According to r²SCAN+rVV10, SrCa2GeI2 in Fddd has a net magnetic moment of 0.00 μB/formula unit.
At the HSE level, RuTlTeO6 in P312 (remark: other calculations of this phase find no net moment) shows a net magnetic moment of 1.09 μB/formula unit.
According to HSE, LaNb3O9 in P21/m has a net magnetic moment of 0.00 μB/formula unit.
According to DFT-LDA, TiPtS3Se in P3m1 has a net magnetic moment of 0.00 μB/formula unit.